In3NAsSb in Cm, #8, Cm ordering, 67% unlike pairs / BEEF-vdW (remark: doubtful: it includes the strain energy of another functional's geometry) / E_rel (reference: Cm ordering, 33% unlike pairs) -59.83 meV/atom